We ran r2SCAN on tetragonal ZrRu₂IrB (space group No. 123) (remark: metallic, and in good metals electrons carry most of the heat) and found that its bulk over shear modulus is 1.62, its longitudinal sound speed is 6.37 km/s, its transverse sound speed is 3.71 km/s, its mean sound speed is 4.11 km/s, its Debye temperature is 510 K and its minimum lattice thermal conductivity is 1.3 W/(m K).